Computed values

InAl4PSb4 (I-4); SCAN+rVV10; cell volume V (20 atoms) 559.5 Å³; volume per atom 27.98 Å³
CsRbTe2 (P4/mmm); r2SCAN; cell volume V 174.7 Å³; number of formula units Z 1
ordered CuGa0.5Al0.5O2 (P-3m1); r2SCAN; conventional cell volume (8 atoms) 83.49 Å³; volume per atom 10.44 Å³
UGeTe (I4/mmm); PBEsol; volume of the unit cell 279.5 Å³; number of formula units Z 4; volume per atom 23.29 Å³
NiAs-type IrSn; PBE; cell volume V 79.68 Å³; number of formula units Z 2
ZrRu3B (Pm-3m); SevenNet-l3i5 (machine-learned potential); volume of the conventional unit cell (5 atoms) 70.05 Å³
baddeleyite-type ScOF; HSE06; cell volume (Z = 4) 137.5 Å³
CsNO3 (P31); HSE06; conventional cell volume (Z = 9) 833.4 Å³; volume per atom 18.52 Å³
ZrTiSi2 (Pmmm); PBEsol; conventional cell volume 63.25 Å³; number of formula units Z 1
In4Ga2Sb3As3 (Cm); PET-MAD-S 1.6 (machine-learned potential); cell volume V 710.2 Å³; number of atoms in the cell 24
FeBiO4 (I41md); PBEsol; conventional cell volume 294.1 Å³; number of formula units Z 4; volume per atom 12.26 Å³
Ag3InP2O8 (C2/m); HSE06; volume of the unit cell 358.6 Å³; number of atoms in the cell 28; volume per atom 12.81 Å³
Ba2Zn2O2SeTe (P3m1); r2SCAN; unit cell volume 195.6 Å³; number of formula units Z 1; volume per atom 24.46 Å³
WZ InAs; WC; unit cell volume (Z = 2) 113.0 Å³
β-K3AlF6 (I4/m); optB86b-vdW; unit-cell volume (100 atoms) 1522 Å³
ScSb (P63/mmc); r2SCAN+rVV10; volume of the unit cell (4 atoms) 102.7 Å³